triclinic YZr4O9 (#1) was studied in r²SCAN, where its cell volume equals 171.9 Å³, its number of formula units Z equals 1 and its volume per atom equals 12.28 Å³.
Within rigid-ion Morse (force field), orthorhombic barium tin oxide (#63) is found to have a cell volume of 288.6 Å³, a number of formula units Z of 4 and a volume per atom of 14.43 Å³.
Within r2SCAN+D3(BJ), trigonal AlB2Sb3 (#164) is found to have a cell volume (12 atoms) of 250.7 Å³.
tetragonal Y6AgAu3In2 (#107) was studied in r²SCAN, where its cell volume equals 584.2 Å³ and its number of formula units Z equals 2.
Within GGA-PBEsol, LaPt (P63/mmc) is found to have a cell volume of 102.7 Å³ and a number of formula units Z of 2.
hexagonal Ni2HfSb (#194) was studied in r²SCAN, where its cell volume (8 atoms) equals 124.4 Å³.
tetragonal GaAlN2 (#123) was studied in PW91, where its cell volume (4 atoms) equals 36.76 Å³.
orthorhombic uranium(VI) oxide (#19) was studied in r2SCAN+rVV10, where its cell volume equals 211.2 Å³ and its number of formula units Z equals 4.
W2TiMoTe8 (Pmm2) was studied in r2SCAN+rVV10, where its cell volume equals 314.2 Å³ and its number of formula units Z equals 1.
cubic Y2CuTe4 (#227) was studied in r2SCAN+rVV10, where its cell volume equals 1777 Å³, its number of formula units Z equals 8 and its volume per atom equals 31.74 Å³.
cubic cesium tin trichloride (#221) was studied in vdW-DF-cx, where its cell volume (5 atoms) equals 169.5 Å³.
Within r2SCAN+rVV10, PbZrF6 (Pmma) is found to have a cell volume of 201.4 Å³, a number of atoms in the cell of 16 and a volume per atom of 12.59 Å³.
Within r²SCAN, GeN (P21/m) is found to have a cell volume of 1078 Å³ and a number of atoms in the cell of 80.
Within PET-OMat-S (machine-learned potential), monoclinic PbGeSi4N8 (#6) is found to have a cell volume of 168.9 Å³, a number of formula units Z of 1 and a volume per atom of 12.06 Å³.
Within TPSS, InGa5N6 (P3m1) is found to have a cell volume of 147.6 Å³, a number of formula units Z of 1 and a volume per atom of 12.30 Å³.
Within GGA-PBEsol, orthorhombic MnPd5 (#65) is found to have a cell volume of 172.7 Å³, a number of formula units Z of 2 and a volume per atom of 14.39 Å³.
tetragonal CaRhIrAs2 (#119) was studied in r²SCAN, where its cell volume (Z = 2) equals 187.9 Å³.
Within r²SCAN, thiospinel CuRh2S4 is found to have a cell volume (Z = 8) of 942.5 Å³.
tetragonal CdPbSe2 (#123) was studied in r2SCAN+SOC, where its cell volume (Z = 1) equals 104.7 Å³.
cubic Ca3Pt4Al4 (#217) was studied in r²SCAN, where its cell volume equals 456.9 Å³ and its number of atoms in the cell equals 22.
Within r2SCAN+U+rVV10, monoclinic Mn2NbS6 (#12) is found to have a cell volume (36 atoms) of 715.3 Å³.
trigonal GeSiCSn (#156) was studied in GGA-PBE, where its cell volume (4 atoms) equals 76.03 Å³.
Within r²SCAN, monoclinic TlLaW2O8 (#12) is found to have a cell volume of 704.2 Å³ and a number of atoms in the cell of 48.
rhombohedral Fe8SnGeSi6 (#146) was studied in PET-OMat-S (machine-learned potential), where its cell volume (hexagonal axes, 48 atoms) equals 569.3 Å³ and its volume per atom equals 11.86 Å³.